Simulation summary

At the r2SCAN+U level, KNiGa₂(PO₄)₃·2H₂O (C2/c) shows a m*_DOS (electrons) of 18 m₀, a Nc at room temperature of 1.8e+21 cm^-3, an energy separation to the next conduction band of the same spin of 0.00 eV, a separation between Ec↑ and Ec↓ of 0.18 eV, a mh* of 5.8 m₀ and a hole density-of-states effective mass of 3.6 m₀.
At the r2SCAN with HSE06 band edges level, the point defect V_O in tetragonal strontium zirconate (4a (0, 0, 0.25)) (remark: further charges may be stable; The perfect crystal gains by a distortion that a defect or a carrier set off in another calculation, so it is probably unstable at 0 K, and these numbers are for the undistorted form) shows an unpaired electron count at charge +2 of 0.00, an unpaired electron count at charge +1 of 1 and an unpaired electron count at charge 0 of 0.00.
According to r2SCAN, YCuPb (P6₃mc) has a DOS at EF of 0.12 per eV per atom.
According to r2SCAN, LaPd₂AlSn (P4/nmm) has an abs. cross section per particle volume (small sphere in water, 400–700 nm) of 27 μm²/μm³ and an abs. cross section per particle volume (small sphere in water, 700–1350 nm) of 4.7 μm²/μm³.
According to r2SCAN+U, CaMn₂F₆ (Pbcn) has a bulk modulus of 69 GPa.
According to HSE06, K₃Pu₂ZrS₆ (C2/m) has a theoretical VBM–CBM gap of 0.00 eV.
According to r2SCAN+D3(BJ), C4H21NO6 (P21/m) (at 0.5 GPa) has a theoretical VBM–CBM gap of 5.11 eV.
According to r2SCAN+rVV10, the (101) Ba₂ZnS₃ surface (Pnma) (terminated by a half layer of Zn, with 2 S beneath) has a theoretical surface band gap of 2.03 eV.
At the r2SCAN level, Y₃Ir₂Ag (P4/mmm) shows an electric field gradient Vzz at Ag of 2.34 ×10²¹ V/m² and an asymmetry parameter η of the Ag EFG tensor of 0.00.
At the r2SCAN level, a random alloy of Y0.75Mg0.25B2 (P6/mmm) shows an average first-neighbour Y–B interatomic distance of 2.68 angstrom and an average first-neighbour Mg–B interatomic distance of 2.66 angstrom.
At the r2SCAN+rVV10 level, Rb₃FeS₃ (P2₁/c) shows a root-mean-square displacement of Rb along one axis at 298 K of 0.173 angstrom, a root-mean-square displacement of Fe along one axis at 298 K of 0.124 angstrom and a root-mean-square displacement of S along one axis at 298 K of 0.147 angstrom.
According to r2SCAN+rVV10, amorphous Hf55Zr29Si16 oxide (remark: a learned potential made the glass; this method failed its lab check; its conductivities tend to be low) has an Allen-Feldman thermal conductivity at 100 K of 0.400 W m-1 K-1, an Allen-Feldman thermal conductivity at 150 K of 0.560 W m-1 K-1, an Allen-Feldman thermal conductivity at 200 K of 0.680 W m-1 K-1, an Allen-Feldman thermal conductivity at 250 K of 0.766 W m-1 K-1, an Allen-Feldman thermal conductivity at 400 K of 0.908 W m-1 K-1 and an Allen-Feldman thermal conductivity at 500 K of 0.952 W m-1 K-1.
According to r2SCAN+rVV10 with HSE06 band edges, F-43m LiAlSi(110) on Pn-3m Cu2O(110) has a valence-band edge of LiAlSi above that of Cu₂O of 0.750 eV and a conduction-band edge of LiAlSi above that of Cu₂O of -0.739 eV.
According to r2SCAN+rVV10 shifted to the HSE06 gap, Cs₃TaSe₄ (Pnma) has a refractive index na at 589 nm of 2.20, a nb(589 nm) of 2.22 and a refractive index along the c axis at 589 nm of 2.21.
At the r2SCAN with HSE06 band edges level, interstitial H in Ca2MgWO6 (P21/c) (remark: further charges may be stable) shows a charge-state transition level (+1/0) referenced to the VBM of 3.81 eV and a charge-state transition level (+1/0) under the CBM of 1.04 eV.
According to r2SCAN, La₁₁In₆Si₄ (I4/mmm) has a magnetic moment of 0.06 μB per atom.
At the r2SCAN+rVV10 level, C₁₄H₁₅NO (P-1) shows a C 2p electron count per atom (filled states) of 2.8, a centre of gravity of the occupied C 2p states with respect to the top of the valence band of -4.86 eV, a H 1s electron count per atom (filled states) of 0.6, a centre of gravity of the occupied H 1s states with respect to the top of the valence band of -5.77 eV, an O 2p electron count per atom (filled states) of 4.7 and a centre of gravity of the occupied O 2p states with respect to the top of the valence band of -4.91 eV.
According to HSE06, YScO3 (Pnma) has a volume of 12.2 Å³/atom.
According to r2SCAN+rVV10, La6As5Te (C2/m) has an elastic constant C44 of 57.7 GPa, an elastic constant C55 of 57.7 GPa, an elastic constant C66 of 43.4 GPa, an elastic constant C15 of -20.1 GPa, an elastic constant C25 of 20.4 GPa and an elastic constant C35 of 0.0 GPa.
According to r2SCAN+rVV10, Fr₂NaAs (P6₃/mmc) has an electric field gradient Vzz at Fr of 6.60 ×10²¹ V/m², an asymmetry parameter η of the Fr EFG tensor of 0.00, an electric field gradient Vzz at Na of 2.18 ×10²¹ V/m², an asymmetry parameter η of the Na EFG tensor of 0.00, an abs(CQ) for Na of 5.48 MHz and a highest-frequency Na NQR line of 2.74 MHz.
According to r2SCAN, PdPtF₆ (R-3) has a Pd 4d electron count per atom (filled states) of 8.2, a centre of gravity of the occupied Pd 4d states with respect to the top of the valence band of -1.73 eV, a Pt 5d electron count per atom (filled states) of 7.4, a centre of gravity of the occupied Pt 5d states with respect to the top of the valence band of -3.62 eV, a F 2p electron count per atom (filled states) of 5.5 and a centre of gravity of the occupied F 2p states with respect to the top of the valence band of -4.15 eV.
According to a dielectric-dependent hybrid + spin-orbit coupling, the Sr₀.₅Pb₀.₅Sn₀.₅Ti₀.₅O₃/BaSn₀.₇₅Ge₀.₂₅O₃ interface, coherently strained to (001)-oriented KNbO₃ (remark: this method failed a lab check: barrier for electrons) has a conduction-band edge of BaSn₀.₇₅Ge₀.₂₅O₃ above that of Sr₀.₅Pb₀.₅Sn₀.₅Ti₀.₅O₃ of -1.867 eV.
At the r2SCAN+rVV10 level, Ti₄CoN₂ (C2/m) (remark: the magnetic order is undecided) shows a maximum magnetic moment on an individual atom of 0.83 Bohr magnetons, a μ0M of 0.00 T, an abs(P(EF)) of 0.00 % and an energy of the lowest non-ferromagnetic order relative to the ferromagnetic state of -6 meV per magnetic atom.
At the PBEsol+U level, CaNiF₆ (R-3) shows a second-order elastic constant C33 of 81.88 GPa, a second-order elastic constant C44 of 34.04 GPa, a νH of 0.328, a polycrystalline longitudinal elastic wave velocity vl of 4.745 km/s, a polycrystalline transverse sound velocity of 2.399 km/s and a θD from elastic constants of 348.9 K.